DFT results

With r²SCAN shifted to the HSE06 gap, we obtain for Ba3In2NpO9 in P-3m1, #164 a zero-frequency electronic refractive index of 2.09, an ion-clamped dielectric constant of 4.37, a real part of the complex refractive index at 589 nm of 2.16, a zero-frequency electronic birefringence Δn(0) of 0.025, a Δn at 589 nm of 0.031 and an Abbe's number of 20.
With r²SCAN shifted to the HSE06 gap, we obtain for Li2ScNpF8 in C2 a zero-frequency electronic refractive index of 1.55, an ion-clamped dielectric constant of 2.42, a real part of the complex refractive index at 589 nm of 1.57, a zero-frequency electronic birefringence Δn(0) of 0.025, a Δn at 589 nm of 0.029 and an Abbe's number of 47.